Formula, Space group, Case, Functional, Remark, Result
disilicon dinitride oxide, "Cmc21, No. 36", P_Si–H_i, PBE0, -, transition level above valence band (0/-2) 5.64 eV
BaNd2Mn2O7, "I4/mmm, No. 139", -, HSE, 4f moments left out, sizes of the largest moments within atomic spheres (Mn) 3.47 μB
Hg3BeTe4, "I-42m, No. 121", -, r²SCAN+rVV10, -, gap slope with pressure 70.2 meV/GPa; calculated gap slope with log volume -3.33 eV; calculated least direct gap slope with log volume -3.33 eV; hydrostatic bulk modulus 47.4 GPa
Ca3LaIn4, "P4/mmm, No. 123", -, r²SCAN, -, plasma frequency 4.40 eV; rms Fermi velocity 6.82 ×10⁵ m/s; resistivity times mean free path 18.2 ×10⁻¹⁶ Ω m²; lowest plasma frequency 3.95 eV; highest plasma frequency 4.61 eV; resistivity times mean free path along best axis 16.8 ×10⁻¹⁶ Ω m²